Simulation summary

When As1 Ba1 Bi1 Ca1 Zn1 (#36) is calculated with LAK (remark: doubtful: it includes the strain energy of another functional's geometry), the ΔH_mix relative to BaCaZnBi2 (Cmc21) and BaCaZnAs2 (Cmc21) is 34.59 meV atom⁻¹.